Simulation summary

r2SCAN+rVV10 predicts that Mg₂InPSe₂ (P3m1, no. 156) has a magnetic moment per formula unit of 0.00 μB.
DFT-r2SCAN gives Co$_{3}$NiCu$_{2}$ (P$\bar{6}$m2) (remark: another spin order may be lower) a net moment m per formula unit of 5.78 μ_B.
r2SCAN+U+rVV10 predicts that NiRuCl$_{6}$ (R$\bar{3}$) (remark: the magnetic order is undecided) has a net moment m per formula unit of 0.00 μ_B.
r2SCAN+rVV10 gives Heusler Ni$_{2}$MnSn a net moment per formula unit of 4.36 μB.
DFT-PBE gives La2Ir3Ge (R-3m) a net moment per formula unit of 0.00 μB.
DFT-r2SCAN gives LiMnAs (P4/nmm) (remark: not the ground state) a net moment per formula unit of 3.36 μB.
DFT-r2SCAN predicts that Rb$_{5}$Fe$_{2}$CrO$_{6}$ (I$\bar{4}$2d) (remark: another spin order may be lower) has a total magnetic moment of 5.00 μB per formula unit.
r2SCAN+rVV10 gives NbSeS (P$\bar{3}$m1) (remark: the magnetic order is undecided) a net moment per formula unit of 0.83 μB.
r2SCAN+rVV10 gives magnesium chlorite (Mg(ClO$_{2}$)$_{2}$) (P2$_{1}$/m) a total magnetic moment of 0.00 μB per formula unit.
DFT-r2SCAN gives Li$_{2}$Sr$_{2}$ScGaN$_{4}$ (P2$_{1}$) a total spin moment per formula unit of 0.00 μB.
DFT-HSE06 predicts that O'3-sodium nickel dioxide has a M$_{tot}$ of 1.0 μB per formula unit.
DFT-r2SCAN gives Ta2Nb2V7Ge (P-3m1) a magnetic moment per formula unit of 0.00 μB.
r2SCAN+D4 predicts that AlB2N3 (P-62m) has a magnetic moment of 0.00 μB/formula unit.
PBEsol+SOC predicts that rhombohedral europium oxide fluoride (remark: other calculations of this phase find no net moment) has a total spin moment per formula unit of 5.96 μB.
DFT-r2SCAN predicts that Ga$_{3}$Al (Cm) has a total spin moment of 0.00 μB/formula unit.
DFT-PBE gives H3BOF4 (R3) a net moment of 0.00 μB/formula unit.